Task: estimate the r2SCAN+rVV10 result for Cs$_3$InCl$_6$ in P2$_1$/c.
Answer: cell volume 711.6 Å³ and number of formula units Z 2